Simulation summary

Compound  Space group  Case  Functional  Result
Pb1 Se1 Te1 Zn1  -  In_Pb in a sheet, 1 out of 9  DFT-r2SCAN  net spin magnetic moment per cell 1 Bohr magnetons; maximum local spin moment 0.127 Bohr magnetons
Cu3 S2 Te2  C2/m, No. 12  -  DFT-r2SCAN  density of states at the Fermi level with spin-orbit coupling 0.50 per eV per atom
Ag6 Au1 S4  Cm, No. 8  -  DFT-r2SCAN  atomic volume 20.4 Å^3/atom
Pb7 S2 Se3 Te2  P-1, No. 2  neutral Te_Se (site 2 of 2), 28-atom supercell, referenced to the pure elements  DFT-r2SCAN  ΔE_f 0.50 eV
Y3Cu6Sn5  Immm  -  DFT-r2SCAN  plasma energy 3.30 eV; rms Fermi velocity ⟨v_F²⟩^(1/2) 5.57 ×10⁵ m/s; product of resistivity and mean free path 26.7 ×10⁻¹⁶ Ω m²; ħω_p,min 2.57 eV; Drude plasma energy (maximum over directions) 3.81 eV; resistivity × MFP along the best axis 19.8 ×10⁻¹⁶ Ω m²
Mg14 Zn1 Zr1  P-6m2, No. 187  -  DFT-r2SCAN  number of interstitial electrons per formula unit 0.25
Cs1 N3 O1 Zr3  Pmn2_1, No. 31  -  DFT-r2SCAN  calculated density 6.68 g cm⁻³; signed distance to the hull of all other phases (positive above) 104 meV/atom; atomization energy per atom 6.28 eV/atom; DOS at E_F 0.06 per eV per atom
Li1 Na1 S4 Ta2  P-3m1, No. 164  -  DFT-r2SCAN  ΔE_hull 1 meV/atom; atomization energy per atom 5.21 eV/atom; calculated density 6.48 g cm⁻³; formation energy with SOC -1.402 eV/atom